DFT results

The nitrogen–silicon complex (N_{O}–Si_{Hf}) in monoclinic HfO2 was studied in HSE (remark: some electrons of N_O–Si_Hf(-3) may be the host's own), where its net spin moment (charge -3) equals 0 μB.

The magnesium–vacancy complex (Mg_{C}–V_{C}) in cubic diamond (C) was studied in HSE, where its net spin moment (charge 0) equals 0 μB and its net spin moment (charge -2) equals 2 μB.

The aluminum–potassium complex (Al_{Si}–K_{i}) in quartz (SiO2) (space group P3221) was studied in HSE, where its net spin moment (charge +1) equals 1 μB and its net spin moment (charge 0) equals 0 μB.

The magnesium–yttrium complex (Mg_{Hf}–Y_{Zr}) in ordered Hf0.5Zr0.5O2 (space group Pc) (long-range-ordered alloy) was studied in HSE, where its net spin moment (charge -1) equals 0 μB and its net spin moment (charge -3) equals 0 μB.